First-principles data

r²SCAN+rVV10 predicts that orthorhombic IrF<sub>6</sub> has a net moment of 0.00 μB/atom.
r²SCAN+rVV10 shifted to the HSE06 gap predicts that RbAuThTe<sub>3</sub> (Cmcm, No. 63) has a refractive index at long wavelengths of 2.83, an electronic permittivity of 7.98, a refractive index at 589 nm of 3.35, a birefringence at long wavelengths of 0.253, a birefringence at 589 nm of 0.317 and an onset of direct absorption at 1 per μm of 2.01 eV.
HSE06 predicts that CrTh3N6 (Cmc21) has a calculated least direct gap of 2.65 eV, a calculated band gap with spin-orbit coupling of 2.51 eV and a calculated least direct gap with spin-orbit coupling of 2.59 eV.
r2SCAN predicts that Ca<sub>2</sub>Au<sub>7</sub>Sn<sub>2</sub> (C2/m, No. 12) has an interband ε2 (3 eV) of 8.7 and an interband ε2 (5 eV) of 5.1.
r²SCAN with spin–orbit coupling predicts that electron transport in chalcopyrite AgInTe<sub>2</sub> (remark: The undoped crystal's own electrons and holes change the coefficient by 10 μV/K or more up to 10¹⁸ per cm³ at 900 K, and the second set's often at heavier doping and lower temperature too. Those values hang on the gap, and on giving electrons and holes the same relaxation time. r2SCAN usually makes a gap too narrow. HSE06 gives these bands a gap of 0.79 eV) has a highest power factor over relaxation time (with a coefficient of at least 100 microvolt per K, 900 K) of 5.1 ×10¹⁰ W/(m K² s).
PBEsol gives BaTiN₂ (No. 129) an elastic Debye temperature of 393.4 K.
SCAN+rVV10 gives Zr3Co4Ge4 (Immm) (remark: doubtful: it includes the strain energy of another functional's geometry) an energy of formation of -0.70 eV/atom.
r2SCAN predicts that recoil-free γ-ray resonance absorption by osmium-189 in NaCd<sub>2</sub>OsO<sub>6</sub> (P2<sub>1</sub>/c, No. 14) has an isomer shift against a source of ¹⁸⁹Ir (Os) of -1.90 mm/s.
r²SCAN+rVV10 gives PrFe<sub>2</sub>B<sub>2</sub> (I4/mmm, No. 139) a volume of 13.1 Å³/atom.
HSE06 predicts that N on O's site in beta-Li3PO4 (Pmn21) (site 4b at 0.21 0.69 0.4) has a transition level above valence band (+1/0) of 1.47 eV, a transition level below conduction band (+1/0) of 6.55 eV, a transition level above valence band (0/-1) of 3.43 eV and a transition level below conduction band (0/-1) of 4.58 eV.
r²SCAN+rVV10 gives Hg<sub>3</sub>AsS<sub>4</sub>Cl (P6<sub>3</sub>mc, No. 186) a mean phonon frequency (Hg) of 60 cm-1, a mean phonon frequency (As) of 167 cm-1, a mean phonon frequency (S) of 251 cm-1 and a mean phonon frequency (Cl) of 117 cm-1.
r²SCAN+rVV10 predicts that BaPbBr<sub>4</sub> (P4/mmm, No. 123) has an electron mass (in the ab plane) of 0.30 m_e and an electron mass (along c) of 1.0 m_e.